{"compound": "As1 Ca1 Mg2 N1", "space_group": "P4/mmm", "method": "PBEsol", "conventional cell volume (5 atoms) [Å³]": 84.48}
{"compound": "C1 Si1 V1 Zr1", "space_group": "P4/mmm", "method": "r²SCAN", "unit cell volume (Z = 1) [Å³]": 56.22}
{"compound": "CdZn4Se4Te", "space_group": "R3m", "method": "SOGGA", "unit-cell volume (hexagonal axes) [Å³]": 727.3, "number of formula units Z": 3}
{"compound": "In2 O16 Rb2 Te6", "space_group": "P-1", "method": "optB88-vdW", "unit cell volume (Z = 1) [Å³]": 454.0}